First-principles data

GaAlTeO6 (P42nm); r²SCAN; 4s-projected electron count per Ga site in the occupied bands: 0.5; Ga 4s-band center vs. VBM (occupied states): -6.57 eV; 4p-projected electron count per Ga site in the occupied bands: 0.7; Ga 4p-band center vs. VBM (occupied states): -4.47 eV; 3p-projected electron count per Al site in the occupied bands: 0.7; Al 3p-band center vs. VBM (occupied states): -4.52 eV
LiEu3O4 (lithium europium oxide) (No. 62); r²SCAN; 5d-projected electron count per Eu site in the occupied bands: 1.0; centre of gravity of the occupied Eu 5d states with respect to the Fermi energy: -4.49 eV; 4f-projected electron count per Eu site in the occupied bands: 6.7; centre of gravity of the occupied Eu 4f states with respect to the Fermi energy: -0.51 eV; 2p-projected electron count per O site in the occupied bands: 4.9; centre of gravity of the occupied O 2p states with respect to the Fermi energy: -4.22 eV
Bi3SnO7 (C2221); r²SCAN; 6s-projected electron count per Bi site in the occupied bands: 1.7; Bi 6s-band center vs. VBM (occupied states): -8.58 eV; 6p-projected electron count per Bi site in the occupied bands: 1.3; Bi 6p-band center vs. VBM (occupied states): -4.17 eV; 5s-projected electron count per Sn site in the occupied bands: 0.6; Sn 5s-band center vs. VBM (occupied states): -6.77 eV
MnY2O2Se2 (No. 115); r²SCAN; 4d-projected electron count per Y site in the occupied bands: 1.3; Y 4d-band center vs. VBM (occupied states): -3.50 eV; 3d-projected electron count per Mn site in the occupied bands: 5.3; Mn 3d-band center vs. VBM (occupied states): -2.50 eV; 2p-projected electron count per O site in the occupied bands: 4.9; O 2p-band center vs. VBM (occupied states): -3.29 eV
AuSb2As (No. 166); r²SCAN; 4s-projected electron count per As site in the occupied bands: 1.8; centre of gravity of the occupied As 4s states with respect to the Fermi energy: -10.88 eV; 4p-projected electron count per As site in the occupied bands: 3.4; centre of gravity of the occupied As 4p states with respect to the Fermi energy: -3.53 eV
Dy5Pd2In4 (Pbam); r²SCAN; 5p-projected electron count per In site in the occupied bands: 2.3; centre of gravity of the occupied In 5p states with respect to the Fermi energy: -2.17 eV
NbCoPt6 intermetallic (No. 12); r²SCAN; 4d-projected electron count per Nb site in the occupied bands: 4.0; centre of gravity of the occupied Nb 4d states with respect to the Fermi energy: -3.55 eV; 3d-projected electron count per Co site in the occupied bands: 7.5; centre of gravity of the occupied Co 3d states with respect to the Fermi energy: -2.65 eV; 5d-projected electron count per Pt site in the occupied bands: 8.9; centre of gravity of the occupied Pt 5d states with respect to the Fermi energy: -3.54 eV
ZrNiC (zirconium nickel carbide) (No. 189); r²SCAN; 4d-projected electron count per Zr site in the occupied bands: 3.0; centre of gravity of the occupied Zr 4d states with respect to the Fermi energy: -3.43 eV; 3d-projected electron count per Ni site in the occupied bands: 8.8; centre of gravity of the occupied Ni 3d states with respect to the Fermi energy: -2.26 eV; 2p-projected electron count per C site in the occupied bands: 3.4; centre of gravity of the occupied C 2p states with respect to the Fermi energy: -3.92 eV
LiUSn2S5 (lithium uranium tin sulfide) (No. 36); r2SCAN+rVV10; 3p-projected electron count per S site in the occupied bands: 4.5; S 3p-band center vs. VBM (occupied states): -3.01 eV
Sn6Br5Cl7 (No. 38); r2SCAN+rVV10; 5s-projected electron count per Sn site in the occupied bands: 1.9; Sn 5s-band center vs. VBM (occupied states): -5.12 eV; 5p-projected electron count per Sn site in the occupied bands: 1.4; 4p-projected electron count per Br site in the occupied bands: 5.4; Br 4p-band center vs. VBM (occupied states): -2.54 eV; 3p-projected electron count per Cl site in the occupied bands: 5.4
(NH4)2Cd3(SO4)3(OH)2·2H2O (No. 36); r2SCAN+rVV10; 2p-projected electron count per N site in the occupied bands: 4.2; N 2p-band center vs. VBM (occupied states): -7.11 eV; 1s-projected electron count per H site in the occupied bands: 0.4; H 1s-band center vs. VBM (occupied states): -7.13 eV; 4d-projected electron count per Cd site in the occupied bands: 10; Cd 4d-band center vs. VBM (occupied states): -5.79 eV
C17H13NO (No. 2); r2SCAN+rVV10; 2p-projected electron count per N site in the occupied bands: 3.7; N 2p-band center vs. VBM (occupied states): -6.38 eV
Ba2PtIn intermetallic (No. 38); r²SCAN; 5p-projected electron count per In site in the occupied bands: 2.8; centre of gravity of the occupied In 5p states with respect to the Fermi energy: -1.66 eV
YRuZn intermetallic (No. 62); r²SCAN; 4d-projected electron count per Y site in the occupied bands: 2.1; centre of gravity of the occupied Y 4d states with respect to the Fermi energy: -2.03 eV; 4d-projected electron count per Ru site in the occupied bands: 7.8; centre of gravity of the occupied Ru 4d states with respect to the Fermi energy: -1.48 eV; 3d-projected electron count per Zn site in the occupied bands: 9.9; centre of gravity of the occupied Zn 3d states with respect to the Fermi energy: -6.97 eV
Ba6Ga2Bi intermetallic (No. 71); r²SCAN; 5p-projected electron count per Ba site in the occupied bands: 6.0; centre of gravity of the occupied Ba 5p states with respect to the Fermi energy: -14.44 eV; 4s-projected electron count per Ga site in the occupied bands: 1.6; centre of gravity of the occupied Ga 4s states with respect to the Fermi energy: -5.38 eV; 4p-projected electron count per Ga site in the occupied bands: 3.2; centre of gravity of the occupied Ga 4p states with respect to the Fermi energy: -0.81 eV
Sc3Pd4Cd (R-3m); r²SCAN; 3d-projected electron count per Sc site in the occupied bands: 1.8; centre of gravity of the occupied Sc 3d states with respect to the Fermi energy: -2.44 eV; 4d-projected electron count per Pd site in the occupied bands: 9.3; centre of gravity of the occupied Pd 4d states with respect to the Fermi energy: -3.50 eV; 4d-projected electron count per Cd site in the occupied bands: 10; centre of gravity of the occupied Cd 4d states with respect to the Fermi energy: -9.03 eV